Calculated properties

CaLaFeVO6 [Pc]; DFT-HSE06; magnitude of the largest Fe magnetic moment within atomic spheres 4.01 Bohr magnetons; magnitude of the largest V magnetic moment within atomic spheres 0.75 Bohr magnetons
trigonal RbW₂MoO₈ [#164]; DFT-HSE06; magnitude of the largest Mo magnetic moment within atomic spheres 1.66 Bohr magnetons
triclinic ScZr₉O₂₀ [#1]; DFT-HSE06; magnitude of the largest O magnetic moment within atomic spheres 0.25 Bohr magnetons
Li2TlCrBr6 [R3]; DFT-HSE06; magnitude of the largest Cr magnetic moment within atomic spheres 2.94 Bohr magnetons
monoclinic Ba₂VCl₆ [#14]; DFT-HSE06; magnitude of the largest V magnetic moment within atomic spheres 2.48 Bohr magnetons
monoclinic Pr₅Fe₂O₁₂ [#12]; DFT-HSE06 (remark: 4f moments left out); magnitude of the largest Fe magnetic moment within atomic spheres 3.13 Bohr magnetons
CaNi2RuO6 [R3]; DFT-HSE06; magnitude of the largest Ni magnetic moment within atomic spheres 1.65 Bohr magnetons; magnitude of the largest Ru magnetic moment within atomic spheres 1.60 Bohr magnetons; magnitude of the largest O magnetic moment within atomic spheres 0.26 Bohr magnetons
monoclinic BaSrCrO₄ [#11]; DFT-HSE06; magnitude of the largest Cr magnetic moment within atomic spheres 1.50 Bohr magnetons
triclinic Cr₃W(PO₄)₆ [#1]; DFT-HSE06; magnitude of the largest Cr magnetic moment within atomic spheres 1.72 Bohr magnetons
trigonal Sr₃Nb₂MoO₉ [#164]; DFT-HSE06; magnitude of the largest Mo magnetic moment within atomic spheres 1.42 Bohr magnetons; magnitude of the largest Nb magnetic moment within atomic spheres 0.13 Bohr magnetons
triclinic Ni₂FeV₃(PO₄)₆ [#1]; DFT-HSE06; magnitude of the largest Fe magnetic moment within atomic spheres 4.04 Bohr magnetons; magnitude of the largest Ni magnetic moment within atomic spheres 1.78 Bohr magnetons; magnitude of the largest V magnetic moment within atomic spheres 1.51 Bohr magnetons
monoclinic LaMgCrSnO₆ [#7]; DFT-HSE06; magnitude of the largest Cr magnetic moment within atomic spheres 2.43 Bohr magnetons
monoclinic Na₃YF₇ [#8]; DFT-HSE06; magnitude of the largest F magnetic moment within atomic spheres 0.27 Bohr magnetons
rhombohedral Cd₂Ga₃CrO₈ [#166]; DFT-HSE06; magnitude of the largest Cr magnetic moment within atomic spheres 2.51 Bohr magnetons
rhombohedral BiMn₂ScO₆ [#146]; DFT-HSE06; magnitude of the largest Mn magnetic moment within atomic spheres 4.07 Bohr magnetons
trigonal ordered Cs₁.₅Rb₀.₅RuO₄ [#164]; DFT-HSE06; magnitude of the largest Ru magnetic moment within atomic spheres 0.81 Bohr magnetons; magnitude of the largest O magnetic moment within atomic spheres 0.18 Bohr magnetons
monoclinic MnNb₃O₆ [#12]; DFT-HSE06; magnitude of the largest Mn magnetic moment within atomic spheres 4.33 Bohr magnetons; magnitude of the largest Nb magnetic moment within atomic spheres 0.21 Bohr magnetons
monoclinic SrFe₂(SO₃)₄ [#10]; DFT-HSE06; magnitude of the largest Fe magnetic moment within atomic spheres 4.07 Bohr magnetons
triclinic C₁₀H₁₆Cu₃N₁₀Zn [#2]; DFT-HSE06; magnitude of the largest Cu magnetic moment within atomic spheres 0.70 Bohr magnetons
tetragonal Tl₂AuBr₄ [#123]; DFT-HSE06; magnitude of the largest Au magnetic moment within atomic spheres 0.37 Bohr magnetons; magnitude of the largest Br magnetic moment within atomic spheres 0.10 Bohr magnetons
monoclinic CuFeV₄O₁₂ [#5]; DFT-HSE06; magnitude of the largest Fe magnetic moment within atomic spheres 4.03 Bohr magnetons
SrLaTi2O6 [I-42m]; DFT-HSE06; magnitude of the largest Ti magnetic moment within atomic spheres 0.34 Bohr magnetons
MnFe2(PO4)2·2H2O [P-1]; DFT-HSE06; magnitude of the largest Mn magnetic moment within atomic spheres 4.26 Bohr magnetons; magnitude of the largest Fe magnetic moment within atomic spheres 3.47 Bohr magnetons
monoclinic KCrV₂O₇ [#13]; DFT-HSE06; magnitude of the largest Cr magnetic moment within atomic spheres 2.42 Bohr magnetons